Simulation summary

Formula, Space group, Case, Method, Remark, Result
RbCr(C2O4)2·2H2O, C2/m, -, HSE06, -, calculated lowest direct bandgap 5.13 eV
Hf-Cr compound HfCr2, Cmcm, -, r²SCAN, -, density of states at the Fermi level 0.62 per eV per atom
thallium actinium manganese selenide TlAcMnSe3, P21/m, -, r²SCAN+rVV10, -, total magnetic moment per atom 0.00 Bohr magnetons per atom
Sc-Co-Cu compound Sc6CoCu5, Immm, -, r²SCAN, -, maximum local magnetic moment 1.35 Bohr magnetons; μ_0M_s 0.00 T; modulus of the electron spin polarization P(E_F) 0.00 %; energy of the lowest non-ferromagnetic order relative to the ferromagnetic state -20 meV per magnetic atom
lanthanum platinum phosphide LaPt3P, P4mm, -, r²SCAN, -, V/N 18.4 Å³/atom
Ca2CoNb2O8, C2/c, -, r²SCAN+U, -, first-neighbor distance r(Nb–O) 1.85 Å; first-neighbor distance r(Co–O) 2.09 Å; first-neighbor distance r(Ca–O) 2.21 Å
V2MoO6, P42/mnm, -, r²SCAN+U, -, wavelength at the reflectance minimum 610 nm; dip reflectance 13 %
Ag-In-Sn compound AgIn3Sn, Fmmm, -, r²SCAN, -, formation energy per atom 0.08 eV per atom
Ag1 Cu1 Ge1 Hg1 Se4, I-4, -, r²SCAN+rVV10, "may be too low, without LO-TO splitting", phonon cut-off frequency ν_max 272 cm⁻¹
lithium gallium oxide LiGaO2, Pna21, (011)-oriented surface, r²SCAN, -, surface formation energy 1.46 J m-2
barium lanthanum tin sulfide Ba2LaSnS5, Cmc21, -, r²SCAN+rVV10, -, mass per unit volume 4.55 g/cc
Sc-Ni-Pt-In compound ScNiPtIn, F-43m, -, r²SCAN, -, reflectance (λ = 450 nm) 41 %; reflectance (λ = 550 nm) 44 %; reflectance (λ = 633 nm) 52 %; reflectance (λ = 650 nm) 54 %